GeO8Si3 (C2) | DFT (PBE) | low-frequency dielectric constant 4.4
Li5TiB4 (R-3m) | r2SCAN meta-GGA | volume 13.4 Å3/atom
YMnGa (P4/nmm) | DFT (PBE) | enthalpy of formation -0.33 eV/atom
bismuth oxide bromide (Pnma) | HSE06+D3 | calculated minimum direct band gap 3.86 eV | ρ 8.05 g/cm³ [lab value: BiOBr (P4/nmm): smallest direct gap 3.0 eV (293 K, optical absorption); BiOBr (tetragonal, P4/nmm): density 8.082 g/cm³ (288 K)]
LaSiTi (I4/mmm) | DFT (PBE) | ρ 5.14 g/cm³ | energy relative to competing phases 82 meV atom⁻¹ | cohesive energy per atom 5.24 eV/atom | N(E_F) 1.01 per eV per atom
type-B CoSi2/Si interface at a doping concentration of 2 × 10²⁰ cm⁻³ | PBE | electron SBH 0.385 eV | work of separation per unit area 2.79 J/m2 | depth of E_F in the slab's own bands 0.00 eV | log₁₀ of the contact resistivity for n-type doping -8.75 Ω cm² | log₁₀(p-type contact resistivity ρ_c) -8.79 Ω cm²
N4NbZr3 (Pm-3m) | DFT (PBEsol) | ρ 7.657 g/cm³ | mean nearest-neighbor separation 2.254 Å | cell parameter a 4.509 Å | mean distance d_avg of the 6 nearest atoms from the Zr site 2.254 Å
Ag3Cl4K (Pm-3m) | r2SCAN meta-GGA | calculated bandgap 1.62 eV
La4PTe3 (Pm-3m) | optB88-vdW | bulk modulus B 62 GPa
CdCsLuTe3 (Cmcm), temperature: 300, bands: hse06, carriers: electrons, doping: 19 | strained cells' stresses (r2SCAN+rVV10) | longitudinal elastic modulus (AMSET input) 41 GPa
La2HfO5 (C2/c), no spin | r2SCAN meta-GGA | ρ 7.31 g/cm³ | cohesive energy per atom 7.30 eV/atom
Ge3La4S12 (R3c) | r2SCAN+rVV10 | volume 23.3 Å3/atom
Cl3CsZn (Pm-3m) | mBJ | reciprocal of the direction-averaged inverse hole effective mass 1.562 mₑ
Cu2WSe4 (I-42m) | r2SCAN+D4, averaged at 300 K | average hole effective mass 1.05 mₑ
lanthanum lutetium oxide (R-3) | r2SCAN meta-GGA | ρ 7.76 g/cm³ | cohesive energy per atom 7.07 eV/atom
epsilon-tantalum mononitride (P-62m) | DFT-LDA | electronic DOS in a window of about ±0.2 eV centered on the Fermi energy 0.101 states/eV per atom